AgCu2PSe4 (I-42m, no. 121); r2SCAN; 298 K rms displacement ⟨u_c²⟩^(1/2) of selenium atoms 0.127 Å; 298 K rms displacement ⟨u_⊥c²⟩^(1/2) of selenium atoms 0.112 Å
Rb2Al2As2O7 (P-3m1, no. 164); r2SCAN; effective mass of electrons 1.10 m_0
TiHf2C2N (P3m1, no. 156); PBEsol; near-Fermi-level density of states (DOS, window half-width ≈ 0.4 eV) 0.220 states/eV per atom
CsHgScSe3 (Cmcm, no. 63); r2SCAN+rVV10; effective mass of electrons 1.00 m_0
Cs3Pa3ZrTe8 (R-3m, no. 166); r2SCAN+rVV10; atomic volume 40.2 Å³ per atom
Rb6Ta4S25 (C2/c); r2SCAN+rVV10; distance to the convex hull 2 meV/atom; cohesive energy 4.22 eV atom⁻¹; density 3.63 g/cm³; DFT+SOC formation energy -0.927 eV atom⁻¹
Ni9Ga3BC2 (P-3m1, no. 164); HSE06 (remark: doubtful: the cell and its end members may not have kept one structure); excess enthalpy over a mechanical mixture of Pm-3m Ni3GaC and Pm-3m Ni3GaB 4.215 meV/atom
KCs4CuO2Se (P4/mmm); vdW-DF3-opt1; atomic volume 32.8 Å³ per atom